DFT results

Formula	Symmetry	Functional	Result
cotunnite-type SrH2	-	HSEsol	cell volume 172.1 Å³; number of formula units Z 4
YbAl3	P63/mmc	r2SCAN meta-GGA	unit-cell volume 149.5 Å³; number of atoms in the cell 8
rhombohedral CdS	R3m	r2SCAN meta-GGA	volume of the conventional unit cell (hexagonal axes, 18 atoms) 457.1 Å³
rhombohedral ordered Cd0.75Hg0.25S0.75Se0.25	R3m	Stillinger-Weber (force field)	unit cell volume (hexagonal axes) 614.5 Å³; number of atoms in the cell 24; volume per atom 25.61 Å³
monoclinic Pb4CaTe2Se3	Cm	HSE06 hybrid DFT	conventional cell volume 621.2 Å³; number of atoms in the cell 20; volume per atom 31.06 Å³
tetragonal TcNb5Si2	I4/mcm	r2SCAN meta-GGA	unit-cell volume 532.5 Å³; number of formula units Z 4
InSb	-	RPBE+D3	unit-cell volume (8 atoms) 284.8 Å³
monoclinic Ga2SeS4	C2/m	r2SCAN+D3(BJ)	unit-cell volume (14 atoms) 309.3 Å³; volume per atom 22.09 Å³
chalcopyrite AgFeSe2	I-42d	BEEF-vdW	volume of the unit cell (16 atoms) 401.6 Å³
monoclinic ordered Sr0.5Ca1.5GeO4	Pm	MS0	volume of the unit cell (14 atoms) 174.1 Å³
Ag2PbZrS4	C2/m	DFT (PBEsol)	unit cell volume (Z = 2) 353.1 Å³
orthorhombic Pb3Si5	Pmm2	MACE-MPA-0 (machine-learned potential)	volume of the unit cell 220.0 Å³; number of atoms in the cell 8
quaternary Heusler CoFeVSi	-	SevenNet-l3i5 (machine-learned potential)	volume of the unit cell 181.3 Å³; number of atoms in the cell 16
rhombohedral NiMgO2	R-3m	rigid-ion Morse (force field)	cell volume (hexagonal axes, Z = 3) 112.3 Å³; volume per atom 9.357 Å³
orthorhombic PtLa4Te3	Cmmm	r2SCAN meta-GGA	volume of the conventional unit cell (Z = 2) 529.8 Å³; volume per atom 33.11 Å³
tetragonal Pt2FeMn	P4/mmm	DFT (PBE)	volume of the unit cell (Z = 1) 57.20 Å³; volume per atom 14.30 Å³
trigonal Zn2HgSeTe2	P3m1	DFT (PBEsol)	cell volume V 168.6 Å³; number of formula units Z 1; volume per atom 28.10 Å³
orthorhombic BeAg2Cl6	C222	r2SCAN+rVV10	unit cell volume (18 atoms) 399.2 Å³
hexagonal SiO2	P6_222	PW91	cell volume (9 atoms) 126.4 Å³
Lu4C2SSe	P-6m2	HSE06 hybrid DFT	volume of the unit cell (8 atoms) 146.0 Å³
orthorhombic Rh2SrB2	Fddd	DFT (PBEsol)	unit cell volume 592.0 Å³; number of atoms in the cell 40; volume per atom 14.80 Å³
cubic ZnPtAuHf	F-43m	r2SCAN+SOC	volume of the conventional unit cell 269.2 Å³; number of atoms in the cell 16
rhombohedral ZrCdO3	R-3c	DFT (PBEsol)	unit cell volume (hexagonal axes) 386.2 Å³; number of formula units Z 6
tetragonal TaScC2	P4/mmm	r2SCAN meta-GGA	conventional cell volume (4 atoms) 46.12 Å³; volume per atom 11.53 Å³